DFT results

- ilmenite-type manganese metastannate: HSE06 band gap narrowing due to parallel spin alignment (HSE06) 0.27 eV, FM-state bandgap (HSE06) 2.18 eV
- F6MnNaRb2 in I4/mmm, no. 139: HSE06 band gap narrowing due to parallel spin alignment (HSE06) 0.17 eV, FM-state bandgap (HSE06) 3.52 eV
- chromic arsenate in Cmcm, no. 63: HSE06 band gap narrowing due to parallel spin alignment (HSE06) 0.67 eV, FM-state bandgap (HSE06) 3.29 eV